Simulation summary

Task: estimate the HSE06 with spin–orbit coupling result for mobile electrons in GeO2 (space group C2, #5).
Answer: thermopower S with 1e+18 carriers/cm³ at 600 K -488 μV/K, thermopower S with 1e+19 carriers/cm³ at 600 K -293 μV/K and thermopower S with 1e+20 carriers/cm³ at 600 K -120 μV/K

Q: What does r²SCAN give for Ru4Sc3Ta (space group I4/mmm, #139)?
A: The number of 3d electrons per scandium atom in filled states is 1.8, the centroid of the occupied Sc 3d PDOS (EF = 0) is -1.94 eV, the number of 5d electrons per tantalum atom in filled states is 3.7, the centroid of the occupied Ta 5d PDOS (EF = 0) is -2.67 eV, the number of 4d electrons per ruthenium atom in filled states is 7.5 and the centroid of the occupied Ru 4d PDOS (EF = 0) is -2.02 eV.